Calculated properties

r²SCAN + spin-orbit coupling predicts that ScHfFe<sub>4</sub> (F-43m, #216) has an orbital moments (spins along a, Sc) of -0.005 μB, an orbital moments (spins along a, Hf) of -0.038 μB and an orbital moments (spins along a, Fe) of 0.040 μB.